{"compound": "CoNiAs", "space_group": "Amm2", "method": "r2SCAN", "remark": "metallic, and in good metals electrons carry most of the heat", "B/G ratio": 3.00, "vl [km s⁻¹]": 5.07, "transverse sound velocity [km s⁻¹]": 2.44, "average sound velocity [km s⁻¹]": 2.74, "Debye temperature TD [K]": 355, "amorphous limit of the lattice thermal conductivity [W/(m·K)]": 1.0}
{"compound": "Ga3O6Y", "space_group": "Pna21", "method": "r2SCAN", "calculated minimum vertical gap between the valence and conduction bands [eV]": 3.26}
{"compound": "Ag2CdSe3SiTe", "space_group": "Cm", "system": "hole-type charge carriers", "method": "HSE06 + spin-orbit coupling", "S at carrier concentration 1e+18 cm⁻³ and T = 600 K [μV K⁻¹]": 679, "S at carrier concentration 1e+19 cm⁻³ and T = 600 K [μV K⁻¹]": 480, "S at carrier concentration 1e+20 cm⁻³ and T = 600 K [μV K⁻¹]": 283, "S at carrier concentration 1e+21 cm⁻³ and T = 600 K [μV K⁻¹]": 95}
{"compound": "huntite-type B4CeFe3O12", "method": "r²SCAN+U", "E_hull [meV per atom]": 11, "theoretical density [g/cm3]": 4.40}
{"compound": "SrLaAgSSe2", "space_group": "Cmcm", "method": "r2SCAN", "remark": "without LO-TO splitting", "highest Γ-point phonon frequency [cm⁻¹]": 242}
{"compound": "Mg2InGa9", "space_group": "P4/mmm", "method": "r2SCAN", "volume per atom [A^3/atom]": 19}
{"compound": "BaBi2CaI2O4", "space_group": "Amm2", "method": "r2SCAN", "distance from Bi to its farthest first-shell neighbor [Å]": 2.242}
{"compound": "PS4Sc", "space_group": "P-1", "method": "r²SCAN+rVV10", "density-of-states mass md* for holes [m0]": 2.3, "Nv at room temperature [cm^-3]": 9e+19, "energy separation ΔE to the next valence band [eV]": 0.01}
{"compound": "Al4Ca2Ge2Ni", "space_group": "I4/mmm", "method": "r2SCAN", "interband ε2 at 0.5 eV": 22, "interband ε2 at 0.75 eV": 16, "interband ε2 at 1 eV": 11, "interband ε2 at 1.25 eV": 6.6, "interband ε2 at 1.5 eV": 7.6, "interband ε2 at 2 eV": 20}
{"compound": "hexagonal F6GeK2", "space_group": "P63mc", "method": "r2SCAN", "highest linear electro-optical (Pockels) coefficient [pm/V]": 0.26, "maximum electro-optic figure of merit n³r [pm/V]": 0.74, "maximum n³r/ε with ε along the applied field [pm/V]": 0.12}
{"compound": "PtPb3Bi", "space_group": "P42/mnm", "method": "r²SCAN+rVV10", "interband ε2 at 0.5 eV": 96, "interband ε2 at 0.75 eV": 89, "interband ε2 at 1 eV": 67, "interband ε2 at 1.25 eV": 48, "interband ε2 at 1.5 eV": 39, "interband ε2 at 2 eV": 26}
{"compound": "BaF6Nb", "space_group": "R-3m", "method": "r2SCAN", "effective mass of holes in the a–b plane [m0]": 19, "hole effective mass along the c axis [m0]": 32}
{"compound": "Ba3MgO9Ru2", "space_group": "P63/mmc", "system": "(10-10) surface plane, terminated by Ba2O2 (out of Ba2Ru2O2), with 2 O, 2 Ru (out of Ba2Ru2O2) and 4 O beneath, from the bulk band edges", "method": "HSE06", "surface EA [eV]": 1.7}
{"compound": "Ac2O6Rb3Y", "space_group": "C2/m", "method": "r2SCAN", "5f-projected electron count per Ac site in the occupied bands": 0.5, "actinium 5f band centre (filled states only, valence band top at zero) [eV]": -1.03, "2p-projected electron count per O site in the occupied bands": 5.0, "oxygen 2p band centre (filled states only, valence band top at zero) [eV]": -1.03}
{"compound": "GeSb2Te4", "space_group": "R3m", "system": "hole-type charge carriers", "method": "HSE06 + spin-orbit coupling", "peak thermoelectric power factor per relaxation time at 900 K for a thermopower magnitude of 100 μV/K or more [×10¹⁰ W/(m K² s)]": 11}
{"compound": "MnO7RuS", "space_group": "P-3", "method": "HSE06+D3", "volume per atom [A^3/atom]": 11}
{"compound": "Cs2YZn3F12", "space_group": "R-3m", "method": "r2SCAN", "absorption cross section per unit volume of a small sphere in water from 400 to 700 nm [μm²/μm³]": 2.4, "absorption cross section per unit volume of a small sphere in water from 700 to 1350 nm [μm²/μm³]": 11}
{"compound": "monoclinic HfO2", "system": "N dopant on an O site next to a Ba dopant on a Hf site (N_O–Ba_Hf)", "method": "r2SCAN", "(+2/-1) transition level above the valence band [eV]": 1.19, "(-1/-3) transition level above the valence band [eV]": 2.35}
{"compound": "LaCuBi2", "space_group": "P4/nmm", "system": "(102) surface", "method": "r²SCAN+rVV10", "γ_surf [J/m^2]": 0.9}
{"compound": "Li3LaBi2", "space_group": "P-3m1", "system": "electrons", "method": "HSE06 + spin-orbit coupling", "peak thermoelectric power factor per relaxation time at 900 K for a thermopower magnitude of 100 μV/K or more [×10¹⁰ W/(m K² s)]": 47}
{"compound": "Ag5F12Tl2", "space_group": "P-1", "method": "HSE06", "calculated minimum vertical gap between the valence and conduction bands [eV]": 1.83, "calculated Eg (with SOC) [eV]": 1.76}
{"compound": "F6SnSr", "space_group": "R-3", "method": "r2SCAN", "m*_DOS (electrons) [m0]": 0.72, "electron effective density of states (Nc) at room temperature [cm^-3]": 1.5e+19, "energy distance from the lowest conduction band to the next [eV]": 3.70, "hole mass [m0]": 17, "density-of-states mass md* for holes [m0]": 30, "Nv at room temperature [cm^-3]": 4.1e+21}
{"compound": "Rb3MgCd2Br9", "space_group": "P-3m1", "method": "r²SCAN+rVV10", "Mg-site Vzz [×10²¹ V/m²]": 0.034, "EFG asymmetry parameter η at the Mg site": 0.00, "magnitude of the Mg quadrupole coupling constant [MHz]": 0.165, "Mg NQR frequency ν_NQR (highest line) [MHz]": 0.050, "Cd-site Vzz [×10²¹ V/m²]": -0.11, "EFG asymmetry parameter η at the Cd site": 0.00}
{"compound": "MgTi4C2N3", "space_group": "P3m1", "method": "r2SCAN", "magnetization M [μB/atom]": 0.0}